Computed values

* weberite Na2MgInF7: DFT (r2SCAN) ΔE(VB1–VB2) 0.00 eV
* Ca3(PO4)2 in P21/c: DFT (r2SCAN) ΔE(VB1–VB2) 0.00 eV
* C10H8ClN3O2 in P-1, no. 2: r2SCAN+rVV10 ΔE(VB1–VB2) 0.13 eV
* C3H5N7O7 in Pc: r2SCAN+rVV10 ΔE(VB1–VB2) 0.00 eV
* NaBrCl3 in P1, no. 1: r2SCAN+rVV10 ΔE(VB1–VB2) 0.19 eV
* C19H18O3 in P-1, no. 2: r2SCAN+rVV10 ΔE(VB1–VB2) 0.01 eV
* BaCu2Te2 in I4/mmm, no. 139: r2SCAN+rVV10 ΔE(VB1–VB2) 0.04 eV
* BaCaPuO6 in P-31c, no. 163: DFT (r2SCAN) ΔE(VB1–VB2) 0.00 eV
* C19H12O2S in P-1, no. 2: r2SCAN+rVV10 ΔE(VB1–VB2) 0.70 eV
* C14H10N4O6 in P21/c, no. 14: r2SCAN+rVV10 ΔE(VB1–VB2) 0.00 eV
* Pd2ZrO6 in P-31m, no. 162: DFT (r2SCAN) ΔE(VB1–VB2) 0.02 eV
* potassium hexafluorostannate(IV) (K2SnF6) in P-3m1, no. 164: DFT (r2SCAN) ΔE(VB1–VB2) 0.00 eV
* NaLi2LaP2 in P-3m1: DFT (r2SCAN) ΔE(VB1–VB2) 0.06 eV
* Li2PbThSe4 in P2/m, no. 10: r2SCAN+rVV10 ΔE(VB1–VB2) 0.58 eV
* NbRuAs in F-43m: DFT (r2SCAN) ΔE(VB1–VB2) 0.00 eV
* NaHSe2 in P1, no. 1: DFT (r2SCAN) ΔE(VB1–VB2) 0.05 eV